Simulation summary

compound & space group & theory & result \\
\hline
K₄P₃Br₃ & #8 & rev-vdW-DF2 & conventional cell volume (20 atoms) 767.4 Å³ \\
GaAl₂P₃ & #44 & DFT-PBEsol & volume of the conventional unit cell 244.2 Å³; number of atoms in the cell 12 \\
NdTh₂Pd₂Si₄ & #12 & DFT-r2SCAN & unit-cell volume 379.6 Å³; number of atoms in the cell 18; volume per atom 21.09 Å³ \\
TbHoO₂Br₂ & #99 & r²SCAN+rVV10 & conventional cell volume (6 atoms) 119.6 Å³; volume per atom 19.94 Å³ \\
BaLaZn₄ & #191 & DFT-r2SCAN & cell volume V (6 atoms) 152.4 Å³ \\
MnFe8 & I4/mmm & DFT-r2SCAN & volume of the unit cell 213.8 Å³; number of atoms in the cell 18 \\
Co4N & Pm-3m & optB86b-vdW & cell volume V (5 atoms) 50.46 Å³ \\
SmPdGa & Pnma & DFT-r2SCAN & cell volume V 243.2 Å³; number of formula units Z 4 \\